Simulation summary

CaZn2Si2 (I4/mmm); DFT-r2SCAN; cell volume 178.7 Å³; number of formula units Z 2
In$_2$Ga$_3$As$_5$ (Imm2, No. 44); GFN1-xTB (tight binding); unit cell volume 491.9 Å³; number of formula units Z 2
Zr3InC (C2/m); DFT-r2SCAN; volume of the conventional unit cell (20 atoms) 385.3 Å³
Sr$_7$GaRu$_8$F$_{48}$ (P1, No. 1); DFT-r2SCAN; volume of the unit cell 861.4 Å³; number of formula units Z 1
Ag$_2$ZnMnO$_4$ (P2/m, No. 10); r2SCAN+U; cell volume 96.32 Å³; number of formula units Z 1
Mo3Al4Si2 (C2); DFT-r2SCAN; cell volume 522.4 Å³; number of atoms in the cell 36
ZnAlSbSe (R3m, No. 160); HSE06+D3; volume of the unit cell (hexagonal axes) 303.1 Å³; number of formula units Z 3
HfZrTaO$_6$ (Cmcm, No. 63); SevenNet-0 (machine-learned potential); unit-cell volume (36 atoms) 391.8 Å³; volume per atom 10.88 Å³
WCu5 (P-62m); PET-OMAD-S (machine-learned potential); volume of the conventional unit cell (Z = 1) 72.80 Å³
NaRhSe$_2$ (R-3m, No. 166); PET-OMAD-S (machine-learned potential); volume of the conventional unit cell (hexagonal axes) 239.2 Å³; number of formula units Z 3; volume per atom 19.93 Å³
MgPbBeSnTe$_4$ (P2/m, No. 10); DFT-r2SCAN; unit cell volume (8 atoms) 224.4 Å³
MoWSi4 (P4/nmm); MACE-MPA-0 (machine-learned potential); conventional cell volume 162.5 Å³; number of formula units Z 2; volume per atom 13.54 Å³
Mg3PCl3 (Pm); DFT-r2SCAN; conventional cell volume 191.2 Å³; number of atoms in the cell 7; volume per atom 27.32 Å³
CrNbI$_6$ (Cm, No. 8); r2SCAN+U+rVV10; volume of the conventional unit cell (Z = 2) 581.8 Å³; volume per atom 36.36 Å³
magnesium tetrafluoroborate (P-3m1, No. 164); DFT-r2SCAN; unit cell volume 127.7 Å³; number of formula units Z 1
Hg$_8$Cd$_{23}$OsTe$_{32}$ (P222, No. 16); r2SCAN+rVV10; conventional cell volume 2198 Å³; number of atoms in the cell 64; volume per atom 34.34 Å³
InGa3Al4N2As6 (Cm); SevenNet-0 (machine-learned potential); conventional cell volume 708.9 Å³; number of atoms in the cell 32; volume per atom 22.15 Å³
Sc$_4$Al$_3$N$_7$ (R-3m, No. 166); DFT-PBEsol; unit cell volume (hexagonal axes) 418.4 Å³; number of formula units Z 3
zinc-blende TiC (F-43m); DFT-PBE; cell volume V (8 atoms) 106.0 Å³
SnGe6Si (P3m1); DFT-r2SCAN; unit cell volume 191.1 Å³; number of formula units Z 1
LiMgCl$_3$ (R-3, No. 148); r2SCAN0; unit-cell volume (hexagonal axes) 597.6 Å³; number of atoms in the cell 30
alpha-quartz germania (P3$_2$21, No. 154); rigid-ion Morse (force field); unit cell volume 149.6 Å³; number of formula units Z 3
W$_8$Pd (I4/mmm, No. 139); DFT-HSE06; unit cell volume 284.4 Å³; number of atoms in the cell 18
MgFe$_4$Sn$_6$ (I-42m, No. 121); DFT-PBEsol; unit cell volume (22 atoms) 403.9 Å³; volume per atom 18.36 Å³
ZrSn$_2$S$_2$Se$_4$ (P3m1, No. 156); r2SCAN+rVV10; conventional cell volume 224.3 Å³; number of formula units Z 1; volume per atom 24.92 Å³
Mg$_2$H$_2$O$_3$ (P-3m1, No. 164); PBE+D3(BJ); volume of the unit cell (7 atoms) 58.80 Å³
alpha-uranium disilicide; revPBE; unit cell volume 220.3 Å³; number of formula units Z 4; volume per atom 18.36 Å³
Zr2PtGeSi (C2/m); DFT-PBEsol; unit cell volume (20 atoms) 342.6 Å³
Sr$_3$Co(CN)$_3$ (P6$_3$/m, No. 176); DFT-r2SCAN; conventional cell volume (20 atoms) 351.6 Å³
K3CrMn2P3 (Cmme); DFT-r2SCAN; volume of the unit cell 820.1 Å³; number of atoms in the cell 36
TaNbCN (Pmm2, No. 25); DFT-r2SCAN; conventional cell volume 44.58 Å³; number of formula units Z 1
BaSnO3 (Cmcm); DFT-PBEsol; unit cell volume 874.4 Å³; number of atoms in the cell 60; volume per atom 14.57 Å³